Calculated properties

* TaMoSi2C4 (space group P3m1), at 6 GPa: PBEsol+DMFT highest long-lived on-site d-electron moment in the paramagnetic (PM) phase 0.232 Bohr magnetons, maximum short-time (τ = 0) d-shell moment 1.744 Bohr magnetons, quasiparticle mass enhancement 1.110
* Mn2FeZn (space group P4/mmm): PBEsol+DMFT highest long-lived on-site d-electron moment in the paramagnetic (PM) phase 2.473 Bohr magnetons, maximum short-time (τ = 0) d-shell moment 2.958 Bohr magnetons
* NbW (space group P4/mmm): PBEsol+DMFT highest long-lived on-site d-electron moment in the paramagnetic (PM) phase 0.082 Bohr magnetons, maximum short-time (τ = 0) d-shell moment 1.720 Bohr magnetons, quasiparticle mass enhancement 1.049
* B2 TiAu (space group Pm-3m), at 7.5 GPa: PBEsol+DMFT highest long-lived on-site d-electron moment in the paramagnetic (PM) phase 0.549 Bohr magnetons, maximum short-time (τ = 0) d-shell moment 1.734 Bohr magnetons, quasiparticle mass enhancement 1.466
* Hf5Co2Sb (space group Fmmm), neutral antimony vacancy (VSb), 32-atom cell: PBEsol+DMFT highest long-lived on-site d-electron moment in the paramagnetic (PM) phase 0.107 Bohr magnetons, maximum short-time (τ = 0) d-shell moment 1.460 Bohr magnetons
* W2TiSiC4 (space group P3m1): PBEsol+DMFT highest long-lived on-site d-electron moment in the paramagnetic (PM) phase 0.038 Bohr magnetons, maximum short-time (τ = 0) d-shell moment 1.477 Bohr magnetons, quasiparticle mass enhancement 1.017
* W2FeB2 (space group P4/mbm): PBEsol+DMFT highest long-lived on-site d-electron moment in the paramagnetic (PM) phase 1.379 Bohr magnetons, maximum short-time (τ = 0) d-shell moment 2.067 Bohr magnetons
* cubic TiC, -1% uniaxial strain along [110]: PBEsol+DMFT highest long-lived on-site d-electron moment in the paramagnetic (PM) phase 0.030 Bohr magnetons, maximum short-time (τ = 0) d-shell moment 1.485 Bohr magnetons, quasiparticle mass enhancement 1.037
* TaNiB (space group Cmcm), at 8 GPa: PBEsol+DMFT highest long-lived on-site d-electron moment in the paramagnetic (PM) phase 0.049 Bohr magnetons, maximum short-time (τ = 0) d-shell moment 1.040 Bohr magnetons, quasiparticle mass enhancement 1.181
* Sr3Mn2FeO9 (space group P3m1): PBEsol+DMFT highest long-lived on-site d-electron moment in the paramagnetic (PM) phase 3.535 Bohr magnetons, maximum short-time (τ = 0) d-shell moment 3.717 Bohr magnetons
* ferroelectric orthorhombic ZrO2, zirconium-site titanium (TiZr), 1 in 16: PBEsol+DMFT highest long-lived on-site d-electron moment in the paramagnetic (PM) phase 0.019 Bohr magnetons, maximum short-time (τ = 0) d-shell moment 1.155 Bohr magnetons
* MnCu5 (space group Amm2): PBEsol+DMFT (remark: not the ground state) highest long-lived on-site d-electron moment in the paramagnetic (PM) phase 3.376 Bohr magnetons, maximum short-time (τ = 0) d-shell moment 3.543 Bohr magnetons
* CoCuInSb (space group P2/m), +1.6% uniaxial strain along [010]: PBEsol+DMFT highest long-lived on-site d-electron moment in the paramagnetic (PM) phase 0.244 Bohr magnetons, maximum short-time (τ = 0) d-shell moment 1.419 Bohr magnetons, quasiparticle mass enhancement 1.337
* ScMnNi4 (space group F-43m): PBEsol+DMFT highest long-lived on-site d-electron moment in the paramagnetic (PM) phase 3.786 Bohr magnetons, maximum short-time (τ = 0) d-shell moment 3.893 Bohr magnetons
* VF3 (space group Pm-3m): PBEsol+DMFT highest long-lived on-site d-electron moment in the paramagnetic (PM) phase 1.958 Bohr magnetons, maximum short-time (τ = 0) d-shell moment 2.078 Bohr magnetons
* MnF3 (space group R-3c), on the lattice of CoF3: PBEsol+DMFT highest long-lived on-site d-electron moment in the paramagnetic (PM) phase 3.895 Bohr magnetons, maximum short-time (τ = 0) d-shell moment 3.944 Bohr magnetons